{"compound": "Li2CoTiO4", "space_group": "P-1, no. 2", "method": "PBE", "remark": "another spin order may be lower", "net moment per formula unit [μB]": 3.00}